DFT results

HSE06 hybrid DFT gives EuAg4Sb2 (space group R-3m) a unit cell volume (hexagonal axes) of 491.0 Å³ and a number of atoms in the cell of 21.

GGA-PBE gives half-Heusler ScAuSn (space group F-43m) a unit cell volume (12 atoms) of 276.1 Å³ and a volume per atom of 23.01 Å³.

SOGGA predicts that MoCu2 (space group C2/c) has a unit cell volume of 152.5 Å³, a number of atoms in the cell of 12 and a volume per atom of 12.71 Å³.

GGA-PBE predicts that wurtzite CdSe (space group P63mc) has a unit cell volume (Z = 2) of 119.4 Å³ and a volume per atom of 29.84 Å³.

r2SCAN meta-GGA gives AgCu6O8 (space group Fm-3m) a volume of the unit cell of 761.4 Å³, a number of formula units Z of 4 and a volume per atom of 12.69 Å³.

AM05 gives delta-Al3Ni2 a cell volume V (Z = 1) of 67.69 Å³ and a volume per atom of 13.54 Å³.

GGA-PBE gives PrSeI (space group Pnma) a cell volume of 375.2 Å³ and a number of atoms in the cell of 12.

r2SCAN meta-GGA gives LiLuMgN2 (space group P3m1) a unit cell volume of 170.7 Å³, a number of formula units Z of 3 and a volume per atom of 11.38 Å³.

GGA-PBEsol predicts that Na2InPb (space group F-43m) has a cell volume V of 428.3 Å³, a number of atoms in the cell of 16 and a volume per atom of 26.77 Å³.

GGA-PBEsol predicts that Al2GaBNAs3 (space group Amm2) has a cell volume of 275.0 Å³, a number of formula units Z of 2 and a volume per atom of 17.19 Å³.

r2SCAN meta-GGA gives ZrTaCAs (space group P-3m1) a cell volume (Z = 2) of 121.8 Å³.

r2SCAN+rVV10 predicts that Gd2GeBr2 (space group P-3m1) has a unit-cell volume of 147.6 Å³ and a number of atoms in the cell of 5.

r2SCAN+D3(BJ) predicts that AlB5N5As (space group P1) has a conventional cell volume of 148.2 Å³ and a number of atoms in the cell of 12.

r2SCAN meta-GGA predicts that Y3Al2Sn4 (space group C2/m) has a volume of the unit cell (18 atoms) of 459.0 Å³.

PET-OMAD-S (machine-learned potential) gives Hf4N3 (space group C2/m) a conventional cell volume of 181.6 Å³, a number of atoms in the cell of 14 and a volume per atom of 12.97 Å³.

r2SCAN meta-GGA predicts that Cu7AgO4 (space group C2/m) has a cell volume (Z = 2) of 327.8 Å³.

rev-vdW-DF2 predicts that GeGaSbTe4 (space group R3m) has a conventional cell volume (hexagonal axes, Z = 3) of 620.2 Å³ and a volume per atom of 29.53 Å³.

MACE-MPA-0 (machine-learned potential) predicts that La3ScO6 (space group R-3) has a unit cell volume (hexagonal axes, Z = 6) of 998.8 Å³.

GGA-PBEsol predicts that Sr2LaNbO6 (space group C2/m) has a unit cell volume of 297.9 Å³ and a number of formula units Z of 2.

GGA-PBEsol gives Pd3Ga7 (space group Im-3m) a unit-cell volume (40 atoms) of 665.5 Å³ and a volume per atom of 16.64 Å³.

r2SCAN meta-GGA predicts that Sc3HfAs4 (space group Cmmm) has a cell volume of 323.4 Å³ and a number of atoms in the cell of 16.

MACE-MPA-0+D3(BJ) (machine-learned potential) gives VBrCl (space group Cm) (remark: doubtful) a unit cell volume (Z = 2) of 138.3 Å³ and a volume per atom of 23.05 Å³.

r2SCAN meta-GGA gives K2NaGa3F12 (space group R-3m) a unit cell volume (hexagonal axes) of 790.6 Å³ and a number of atoms in the cell of 54.

GGA-PBEsol predicts that Mo4Cu3O12 (space group Im-3) has a unit cell volume of 407.0 Å³ and a number of formula units Z of 2.